At the r²SCAN+rVV10 level, Cu5SbTe2 (I4/mmm) (on the lattice of Ni5SbTe2) shows a frequency of the lowest Γ-point optical mode (negative values denote imaginary frequencies) of 60.00 cm⁻¹.

At the r²SCAN+U shifted to the HSE06 gap level, FeCr(PO4)2 (P21/m) shows an index of refraction along b at a wavelength of 589 nm of 1.88, a n(589 nm) at 41° from the a axis of 1.90 and a n(589 nm) at 42° from c of 1.95.

According to r2SCAN, a random alloy of CoAl0.5Zr0.5 (Pm-3m) has an alloy mixing energy E_mix of 52.3 meV atom⁻¹, a mixing enthalpy interaction parameter of 0.418 eV per shared site, a spin magnetisation per atom of 0.29 μB per atom, a ρ of 7.02 g cm⁻³ and a deviation from Vegard's law, (V − V_Vegard)/V_Vegard of 1.3 %.

At the r2SCAN level, CaYRh2Zn (Imm2) shows an interband part of Im ε(ω) at a photon energy of 3 eV of 13 and an interband part of Im ε(ω) at a photon energy of 5 eV of 4.7.

According to r²SCAN+rVV10, BiPt4Te8 (R-3m) has a ρλ product along the least favorable axis of 37.7 ×10⁻¹⁶ Ω m².

According to r2SCAN, cubic CsPbF3 (Pm-3m) has a compression modulus of 46 GPa.

At the r2SCAN level, ZrP2O7 (Pnnm) shows an EFG tensor eigenvalue V_zz for Zr of 1.32 ×10²¹ V/m², a Zr quadrupolar asymmetry parameter η_Q of 0.83, a magnitude of C_Q(Zr) of 5.62 MHz, a Zr NQR frequency ν_NQR (highest line) of 1.53 MHz, an EFG tensor eigenvalue V_zz for P of 5.39 ×10²¹ V/m² and a P quadrupolar asymmetry parameter η_Q of 0.05.

At the r²SCAN+rVV10 level, BaAg2SnSe2S2 (C2) shows a m_h at 16° to the (001) plane normal of 0.32 m_e, an effective hole mass along a direction 16° from the a axis of 0.41 m_e and a hole effective mass along b of 0.79 m_e.

According to r²SCAN+rVV10, BaTiO3(010) (Amm2) covered by GaP(110) (F-43m) has a work per unit area to separate the interface into two free surfaces of 1.24 J/m^2, a minimum distance across the interface d_min of 1.97 Å and an interfacial dipole of 2.12 eV.

According to r²SCAN+rVV10, C13H10CuN2O4 (P21) has an occupation n_2p per C atom of 2.6, an occupied C 2p band centre relative to the VBM of -5.26 eV, an occupation n_2p per O atom of 4.7 and an occupied O 2p band centre relative to the VBM of -4.24 eV.

According to r2SCAN, SrCaZn (P4/mmm) has a plasma frequency of 3.93 eV, a v_F,rms of 5.14 ×10⁵ m/s, a λ × ρ_0 of 18.2 ×10⁻¹⁶ Ω m², a minimum plasma frequency of 3.81 eV and a figure of merit ρλ along the optimal transport axis of 17.4 ×10⁻¹⁶ Ω m².

According to r2SCAN, Pd4Pt5Cu (P4/mmm) has a net magnetization of 0.18 T and an electron spin polarisation at ε_F of -19 %.

According to LDA, NiAs-type niobium monosulfide (P63/mmc) (-2.25% [11-20] uniaxial strain, lateral dimensions fixed) has a mean density of states in a window of roughly ±0.2 eV centred on E_F of 0.667 states/eV per atom and an average v_F of 5.162 10⁵ m/s.

According to r²SCAN with HSE06 band edges, the Ga_Ge defect in BaAl2Ge2O8 (C2/c) (Wyck. 8f, x/a = 0.14, y/b = 0.07, z/c = 0.89) has a (-/0) thermodynamic transition level above the valence band edge of 2.29 eV and a (-/0) thermodynamic transition level below the conduction band edge of 3.64 eV.

According to MACE-MPA-0 (machine-learned potential), Rh3MnAs4 (Pm) has a frequency of the lowest Γ-point optical mode (negative values denote imaginary frequencies) of 74.46 cm⁻¹.

At the r2SCAN level, GaPuF6 (R-3m) shows an effective mass of conduction electrons within the a–b plane of 7.6 m_e and an electron effective mass along c of 11 m_e.

At the r2SCAN level, the Se_N defect in Si42.86N57.14 glass (mean across sites) (remark: the same calculation in HSE06 failed its lab check in oxides; a learned potential made the glass) shows a (+/2+) thermodynamic transition level above the valence band edge of -0.31 eV, a (0/+) thermodynamic transition level above the valence band edge of 1.68 eV, a (-/0) thermodynamic transition level above the valence band edge of 1.85 eV and a (-/+) thermodynamic transition level above the valence band edge of 1.76 eV.

According to r2SCAN, PtZn2Ga (C2/m) has a Fermi-level density of states of 0.23 per eV per atom.

According to HSE06+SOC, holes in Sr(BH4)2 (Pbcn) has a maximum S²σ/τ at 300 K for abs(S) ≥ 100 μV/K of 7.3 ×10¹⁰ W/(m K² s).

At the r2SCAN level, glassy Co49Ni35B16 (remark: a learned potential made the glass; some cells are partly ordered) shows a harmonic heat capacity at 500 K of 0.464 J g⁻¹ K⁻¹ and a harmonic heat capacity at 600 K of 0.471 J g⁻¹ K⁻¹.

According to DD-RSH-CAM, C4H8I4Sn (P-421c) has a computed band-gap energy of 5.53 eV.

At the r2SCAN level, alpha-tantalum (remark: doubtful: two programs disagree under PBEsol) shows a n at 589 nm of 1.811, an extinction coefficient at 589 nm of 2.126 and an extinction coefficient at 193 nm of 3.366. In the lab, it shows a refractive index of 2.05 (at 579 nm).

According to r2SCAN, the 119Sn Mössbauer spectrum of ScRu2Sn (Fm-3m) has a Sn isomer shift δ (vs. CaSnO3 or SnO2) of 1.27 mm/s and a Sn Mössbauer ΔE_Q of 0.00 mm/s.

According to r²SCAN+U, NiCr2O7 (nickel dichromate) (P21/c) has an atomic volume of 15.2 Å3/atom.

At the HSE06+SOC level, electrons in Ag3VS4 (Pmn21) shows a (S²σ/τ)_max at T = 300 K of 18 ×10¹⁰ W/(m K² s), a (S²σ/τ)_max at T = 600 K of 24 ×10¹⁰ W/(m K² s) and a (S²σ/τ)_max at T = 900 K of 25 ×10¹⁰ W/(m K² s).

At the r2SCAN level, Ca2Pt7AlSi3 (I-4m2) shows a bare intraband plasma frequency ħω_p of 3.26 eV, a minimum principal-axis bare plasma energy ħω_p,min of 1.66 eV, a lowest plasmon frequency of 16.10 eV, a plasmonic FOM (−Re ε/Im ε) at 633 nm of 0.04, a solar absorptance of an opaque sample of 42 % and a T_lum (film thickness 10 nm) of 20 %.

At the r2SCAN level, MnV3S6 (P6322) shows a magnetic moment of 0.00 μB per atom.

At the PBEsol level, the (001) surface of FeZn2 (I41/amd) (film thickness 10.9 Å) shows a surface energy σ of 2.00 J/m^2.

According to r2SCAN, LiCu3Ru2O6 (C2/m) has an antiferromagnetic-to-paramagnetic transition temperature of 158 K, a magnetic transition temperature (MFA) of 372 K, a paramagnetic Curie temperature θ_p of 348 K, a magnon energy bandwidth of 216 meV, a maximum spin-wave velocity of 4.6 km/s and a minimum spin-wave velocity of 2.6 km/s.

According to r²SCAN+rVV10 with HSE06 band edges, LaSe(100) (Fm-3m)/BaSiF6(10-10) (R-3m) (remark: this method failed a lab check: a barrier's change between two metals on one substrate) has a Schottky barrier Φ_n of 1.96 eV and a Schottky barrier Φ_p of 8.36 eV.

According to r²SCAN+U, Li3Cr3TiO8 (R-3m) has a valence-band separation E_v1 − E_v2 within the VBM spin channel of 0.18 eV.

At the r2SCAN level, Hf4PN3 (P63/mmc) shows a Fermi-level density of states of 0.17 per eV per atom.